Computed values

amorphous 58.5SiO2–17Al2O3–24.6ZrO2 (mol%) by r²SCAN+rVV10 (remark: a learned potential made the glass) -> harmonic cV at 500 K 0.824 J/(g K), harmonic cV at 600 K 0.870 J/(g K)
amorphous C41Si39N13O7 at 2.547 g/cm³ by r²SCAN+rVV10 (remark: a learned potential made the glass) -> harmonic cV at 100 K 0.190 J/(g K), harmonic cV at 150 K 0.361 J/(g K), harmonic cV at 200 K 0.518 J/(g K), harmonic cV at 250 K 0.653 J/(g K), harmonic cV at 300 K 0.764 J/(g K), harmonic cV at 400 K 0.927 J/(g K)
amorphous Ni34Zr25Ti24P17 by r2SCAN (remark: a learned potential made the glass) -> harmonic cV at 100 K 0.233 J/(g K), harmonic cV at 150 K 0.310 J/(g K), harmonic cV at 200 K 0.349 J/(g K), harmonic cV at 250 K 0.371 J/(g K), harmonic cV at 300 K 0.385 J/(g K), harmonic cV at 400 K 0.399 J/(g K)
amorphous Ge22Se55Te23 by r²SCAN+rVV10 (remark: a learned potential made the glass) -> harmonic cV at 100 K 0.200 J/(g K), harmonic cV at 150 K 0.235 J/(g K), harmonic cV at 200 K 0.252 J/(g K), harmonic cV at 250 K 0.262 J/(g K), harmonic cV at 300 K 0.267 J/(g K), harmonic cV at 400 K 0.273 J/(g K)